r²SCAN+rVV10 predicts that SnTeO4 (No. 140) has a unit cell volume (Z = 4) of 286.1 Å³ and a volume per atom of 11.92 Å³.
PBEsol predicts that ZrSi4Ge5 (No. 119) has a unit cell volume (Z = 2) of 450.9 Å³.
r²SCAN+rVV10 predicts that CsPCl6 (No. 148) has a conventional cell volume (hexagonal axes) of 630.7 Å³ and a number of atoms in the cell of 24.
r²SCAN+rVV10 predicts that BiP2O6F (No. 2) has a unit cell volume (Z = 2) of 256.6 Å³ and a volume per atom of 12.83 Å³.
PBE gives In2ScLuN4 (No. 8) a unit-cell volume (16 atoms) of 205.7 Å³ and a volume per atom of 12.86 Å³.
PW91 gives HgSrPCl (No. 25) a cell volume (4 atoms) of 109.5 Å³.
r²SCAN+SOC gives Pb2Cs2I3Cl2Br (No. 38) a unit-cell volume of 856.0 Å³ and a number of formula units Z of 2.
r²SCAN+rVV10 gives Tl3MoO4(HTeO3)·2H2O (No. 2) a cell volume V of 560.1 Å³ and a number of atoms in the cell of 38.
PBE gives Zr3Ta2Os2Ir3 (Immm) a unit cell volume (Z = 2) of 353.2 Å³.
HSE06 gives AgRb2F5 (No. 123) a conventional cell volume of 166.2 Å³ and a number of formula units Z of 1.
r2SCAN gives Y2CTe (No. 166) a unit cell volume (hexagonal axes) of 269.0 Å³, a number of formula units Z of 3 and a volume per atom of 22.42 Å³.
PET-OMat-S (machine-learned potential) predicts that RuCoNiAl (F-43m) has a volume of the conventional unit cell of 197.3 Å³ and a number of formula units Z of 4.
r²SCAN0 predicts that YLuCl6 (No. 148) has a unit cell volume (hexagonal axes, 24 atoms) of 663.6 Å³.
PBE predicts that YSc2InN4 (I4/mmm) has a volume of the unit cell (Z = 2) of 205.9 Å³.
PBEsol gives PbFeO4B (No. 62) a volume of the unit cell of 338.8 Å³, a number of formula units Z of 4 and a volume per atom of 12.10 Å³.
PBEsol predicts that zinc germanium nitride (ZnGeN2) (No. 166) has a unit cell volume (hexagonal axes, 12 atoms) of 113.8 Å³.
r2SCAN gives ZrSiC2 (No. 26) a cell volume of 103.6 Å³ and a number of formula units Z of 2.
r²SCAN+rVV10 predicts that BiY2P (No. 166) has a volume of the unit cell (hexagonal axes) of 318.8 Å³ and a number of formula units Z of 3.
PET-OMAD-S (machine-learned potential) gives rock salt indium nitride (No. 225) a cell volume V (Z = 4) of 100.6 Å³.
SevenNet-0 (machine-learned potential) gives AlIn2Sb3 (No. 156) a cell volume V of 205.9 Å³, a number of formula units Z of 1 and a volume per atom of 34.32 Å³.
PBEsol gives GaCa2Ge (No. 38) a cell volume V of 197.7 Å³ and a number of atoms in the cell of 8.
r²SCAN+SOC predicts that Hf5Sc (No. 189) has a cell volume (6 atoms) of 134.8 Å³ and a volume per atom of 22.47 Å³.
PBEsol predicts that CsGeSbI6 (No. 149) has a cell volume (Z = 1) of 435.6 Å³.
r²SCAN+D4 predicts that NbTe5 (Cmcm) has a conventional cell volume (Z = 4) of 785.5 Å³.
PBEsol predicts that AlFrTe2 (No. 194) has a unit cell volume of 266.2 Å³ and a number of formula units Z of 2.
r²SCAN+rVV10 gives Ti3Ni2Zn3 (P-62m) a unit cell volume of 112.9 Å³ and a number of formula units Z of 1.
r2SCAN predicts that NaCs2P3O9 (No. 198) has a unit cell volume of 1060 Å³ and a number of formula units Z of 4.
r2SCAN predicts that Al2Ca3Ge2 (No. 71) has a unit cell volume (14 atoms) of 346.6 Å³.
RPBE+D3 gives Al4SeS3 (No. 187) a unit cell volume of 364.9 Å³ and a number of formula units Z of 2.
optB88-vdW gives Pt2TiSe5Te (No. 8) a unit-cell volume (Z = 2) of 436.2 Å³.
PBE predicts that NiPt2Fe (No. 123) has a cell volume V (4 atoms) of 55.03 Å³.
rVV10 predicts that Ni3GeTe2 (No. 194) has a volume of the conventional unit cell (Z = 2) of 228.2 Å³.